DFT results

Crystal	Space group	System	Theory	Remark	Result
CaRuCoAs2	I-4m2, no. 119	-	PBEsol	-	lowest optical phonon at the zone centre (negative if imaginary) 132.4 cm⁻¹; resistivity from phonons at 300 K (in the basal plane) 67.09 μΩ cm; resistivity from phonons at 300 K (along c) 32.81 μΩ cm; electron-phonon coupling constant λ 0.783; electrons' mean free path at 300 K 3.452 nm
Sc2AlGaN4	C2/m, no. 12	-	HISS	-	lowest optical phonon at the zone centre (negative if imaginary) 154.2 cm⁻¹
Zn2Sn2As3Sb	C2, no. 5	-	r²SCAN	-	lowest optical phonon at the zone centre (negative if imaginary) 60.46 cm⁻¹
MgInGa4S8	F-43m	-1% uniaxial strain along [111]	CHGNet 0.3.0 (machine-learned potential)	-	lowest optical phonon at the zone centre (negative if imaginary) -29.30 cm⁻¹
β-krypton difluoride	-	at 2 GPa	r²SCAN+rVV10	-	lowest optical phonon at the zone centre (negative if imaginary) 35.98 cm⁻¹
Nb2AlN	P63/mmc	-	PBEsol	-	lowest optical phonon at the zone centre (negative if imaginary) 85.67 cm⁻¹; resistivity from phonons at 300 K (in the basal plane) 34.38 μΩ cm; resistivity from phonons at 300 K (along c) 36.51 μΩ cm; electron-phonon coupling constant λ 0.315; electrons' mean free path at 300 K 7.413 nm
Ba2LaTaO6	R-3	+2.4% uniaxial strain along [1-100]	MACE-MPA-0 (machine-learned potential)	doubtful: the cells may differ in a second way, such as a distortion that only some of them made, so their differences needn't come from the stated change	lowest optical phonon at the zone centre (negative if imaginary) 64.92 cm⁻¹
Y2TaNbO8	P2, no. 3	-	SevenNet-l3i5 (machine-learned potential)	-	lowest optical phonon at the zone centre (negative if imaginary) 112.6 cm⁻¹